Simulation summary

According to r2SCAN meta-GGA, TiRhPdZn in F-43m has an unscreened intraband plasma energy of 4.47 eV, a lowest volume plasmon energy E_p of 12.51 eV, a solar-weighted absorptance of an optically thick sample of 46 %, a daylight transmission at 10 nm thickness of 26 % and an average interband ε₂ between 800 and 2500 nm of 28.
According to HSE06 hybrid DFT, the lithium-boron pair (LiBe–BBe) in wurtzite BeO (remark: B_Be–Li_Be(-6) can rearrange into a lower defect; some electrons of B_Be–Li_Be(-6) may be the host's own; B_Be–Li_Be(-6) may not be converged; B_Be(-4) can rearrange into a lower defect; B_Be(-4) may not be converged) has an association energy for (B_Be–Li_Be)^6- from B_Be^4- + Li_Be^1- + e⁻ (> 0 is attractive) of -1.93 eV.